Q: What does r²SCAN give for F1 La1 S1 (Pnma)?
A: The cell volume V (12 atoms) is 272.6 Å³.

Task: estimate the r²SCAN result for ZrAuGa (P63mc).
Answer: cell volume V (Z = 2) 111.5 Å³

Task: estimate the r²SCAN result for Ge1 Hf1 Te1 (P4/nmm).
Answer: cell volume V (Z = 2) 128.8 Å³ and volume per atom 21.46 Å³

Task: estimate the r2SCAN+U result for LiYNiF6 (P42nm).
Answer: cell volume V (Z = 2) 225.0 Å³ and volume per atom 12.50 Å³

Task: estimate the GGA-PBEsol result for C1 N3 Ta2 W2 (Pmm2).
Answer: cell volume V 82.98 Å³ and number of atoms in the cell 8

Task: estimate the r2SCAN+rVV10 result for Cl2 F1 H1 K4 (P2/m).
Answer: cell volume V 199.4 Å³ and number of formula units Z 1

Task: estimate the r2SCAN+U+rVV10 result for Fe(N2H5)2(SO4)2 (P-1).
Answer: cell volume V (Z = 1) 213.5 Å³

Task: estimate the r²SCAN result for CsCl-type USb.
Answer: cell volume V 53.12 Å³, number of atoms in the cell 2 and volume per atom 26.56 Å³

Q: What does GGA-PBEsol give for Bi1 In1 O3 (Pnma)?
A: The cell volume V is 272.8 Å³ and the number of formula units Z is 4.

Q: What does r²SCAN give for Rh1 Y1 Zr1 (P-62m)?
A: The cell volume V (9 atoms) is 200.2 Å³.

Task: estimate the r2SCANh result for O48 Te15 U1 (R-3).
Answer: cell volume V (hexagonal axes) 2235 Å³ and number of atoms in the cell 192

Q: What does r²SCAN give for As3 Ga1 In5 P1 Sb2 (P1)?
A: The cell volume V (Z = 1) is 348.5 Å³.

Task: estimate the HSE06 result for Ag2 Sc1 Zn1 (P4mm).
Answer: cell volume V (4 atoms) 72.63 Å³

Q: What does PET-OMat-S (machine-learned potential) give for Cu1 Ti1 (R-3m)?
A: The cell volume V (hexagonal axes) is 86.27 Å³, the number of atoms in the cell is 6 and the volume per atom is 14.38 Å³.

Q: What does r2SCAN+SOC give for F3 In3 S1 Se2 (R32)?
A: The cell volume V (hexagonal axes, 27 atoms) is 498.4 Å³.

Q: What does LDA give for Al2 Ni1 Pt3 Y2 (P3m1)?
A: The cell volume V is 138.9 Å³ and the number of atoms in the cell is 8.

Q: What does PET-MAD-S 1.6 (machine-learned potential) give for Li1 S2 Sn1 (R-3m)?
A: The cell volume V (hexagonal axes) is 233.6 Å³ and the number of atoms in the cell is 12.

Task: estimate the r²SCAN result for Ca1 O8 Ta2 Th1 (C2).
Answer: cell volume V 311.0 Å³ and number of formula units Z 2

Task: estimate the r²SCAN result for Li3AlTeO6 (C2).
Answer: cell volume V (22 atoms) 210.1 Å³

Q: What does r2SCAN+rVV10 give for Cl4 F2 Ti1 Tl2 (C2/m)?
A: The cell volume V is 403.0 Å³ and the number of formula units Z is 2.

Q: What does optB86b-vdW give for La4Te2Br3 (P-3m1)?
A: The cell volume V (9 atoms) is 293.6 Å³.

Q: What does r2SCAN+U give for Tl2RhNp3O12 (P1)?
A: The cell volume V (Z = 1) is 319.9 Å³ and the volume per atom is 17.77 Å³.

Q: What does r2SCAN+D4 give for CsCl-type YAg?
A: The cell volume V (2 atoms) is 47.14 Å³.

Q: What does PBE+D3 give for trigonal Se (P3<sub>2</sub>21)?
A: The cell volume V (3 atoms) is 77.60 Å³.

Q: What does r²SCAN give for Ca2 Ir4 Si3 Ti1 (P-4m2)?
A: The cell volume V is 171.9 Å³ and the number of formula units Z is 1.

Q: What does r²SCAN give for C2 Cs2 O8 Pb2 (C2/m)?
A: The cell volume V (Z = 2) is 526.1 Å³ and the volume per atom is 18.79 Å³.

Q: What does GGA-PBEsol give for Co1 Fe2 Pd2 (I4mm)?
A: The cell volume V is 125.8 Å³ and the number of formula units Z is 2.

Q: What does r²SCAN give for Ga3AlO6 (R3)?
A: The cell volume V (hexagonal axes) is 280.2 Å³, the number of atoms in the cell is 30 and the volume per atom is 9.340 Å³.

Task: estimate the GGA-PBEsol result for Ag2 Li1 Mg4 (R-3m).
Answer: cell volume V (hexagonal axes, 21 atoms) 414.1 Å³

Task: estimate the HSE06 result for chalcopyrite MgGeP<sub>2</sub>.
Answer: cell volume V (16 atoms) 351.2 Å³ and volume per atom 21.95 Å³

Task: estimate the r²SCAN result for Bi6 Li1 Mn6 (P-62m).
Answer: cell volume V 301.5 Å³ and number of formula units Z 1

Task: estimate the GGA-PBEsol result for Pb2ScNbO6 (Amm2).
Answer: cell volume V (20 atoms) 274.1 Å³